Simulation summary

At the r²SCAN level, Hf2Zn3Ga (space group No. 25) shows a free-carrier plasma energy without interband screening of 4.00 eV, a minimum unscreened ħω_p over polarizations of 3.48 eV, a lowest volume plasmon energy Ep of 15.92 eV, an absorptance averaged over the solar spectrum in the opaque limit of 48 %, a luminous transmittance T_lum for a 10 nm thin film of 28 % and a spectral width of the indefinite-permittivity range of 0.00 eV.
At the AM05 level, ordered LaAlSe1.5S0.5 (space group No. 6) shows an average volume per atom of 22.7 A^3/atom.
At the r2SCAN+rVV10 level, Sr3Th2ZrAs6 (space group No. 12) shows an avg. Bader charge (Sr) of 1.42 e, an avg. Bader charge (Th) of 2.01 e, an avg. Bader charge (Zr) of 1.87 e and an avg. Bader charge (As) of -1.69 e.
At the r2SCAN+rVV10 level, melt-quenched amorphous Te-Ge-Sb-As (31 at.% Ge, 23 at.% Sb and 8 at.% As, balance Te) (remark: a learned potential made the glass; this method failed its lab check; its conductivities tend to be low) shows a 100 K thermal conductivity by the Allen-Feldman (AF) method of 0.148 W m⁻¹ K⁻¹, a 150 K thermal conductivity by the Allen-Feldman (AF) method of 0.155 W m⁻¹ K⁻¹, a 200 K thermal conductivity by the Allen-Feldman (AF) method of 0.157 W m⁻¹ K⁻¹, a 250 K thermal conductivity by the Allen-Feldman (AF) method of 0.158 W m⁻¹ K⁻¹, a 400 K thermal conductivity by the Allen-Feldman (AF) method of 0.160 W m⁻¹ K⁻¹ and a 500 K thermal conductivity by the Allen-Feldman (AF) method of 0.160 W m⁻¹ K⁻¹.
According to optB88-vdW, a neutral Sr interstitial in Sr3MgAg8 (space group Cm) (36-atom cell) (remark: doubtful: a label or description may not fit the structure that was computed) has an average DOS within approximately ±0.4 eV of the Fermi level of 0.493 states/eV per atom.
According to r2SCAN with HSE06 band edges, an oxygen dopant on a phosphorus site (O(P)) in BeSiAsP (space group No. 24) has a (−1/+1) charge transition level above the VBM of 1.16 eV and a (−1/+1) charge transition level below the CBM of 0.36 eV.
According to GGA-PBEsol, MnFe2Al3 (space group No. 65) (at 8 GPa) has a longest Mn bond length in the first coordination shell of 2.872 Å and a volume strain εV of -4.152 %.
At the r²SCAN level, HfTi4Ru (space group No. 12) shows a Fermi-level DOS projected onto Hf 5d orbitals (per eV per Hf atom) of 0.48, a Fermi-level DOS projected onto Ti 3d orbitals (per eV per Ti atom) of 0.85 and a Fermi-level DOS projected onto Ru 4d orbitals (per eV per Ru atom) of 0.15.
According to r2SCAN+rVV10, Fm-3m HfN(100) on P-3m1 Ta2C(0001) has a work of separation W_sep of 3.14 J/m^2, a d_min (film–substrate) of 2.80 Å and a contact potential difference Φ(HfN) − Φ(Ta2C) of -2.86 eV.
According to HSE12s, HgC4N2H4Br2 (space group No. 12) has a calculated Eg of 3.49 eV.
According to r2SCAN+rVV10, the 119Sn Mössbauer effect in MgSn3Cl8 (space group No. 21) has a ⟨δ⟩ relative to CaSnO3 or SnO2 of 4.33 mm/s.
At the r²SCAN level, Ti2Pd3Al (space group Cmmm) shows a Vzz(Ti) of -1.80 ×10²¹ V/m², an EFG asymmetry parameter η at the Ti site of 0.13, a modulus of the titanium nuclear quadrupole coupling e²Qq/h of 10.7 MHz, a highest nuclear quadrupole resonance frequency of titanium of 2.29 MHz, a Vzz(Al) of -0.77 ×10²¹ V/m² and an EFG asymmetry parameter η at the Al site of 0.24.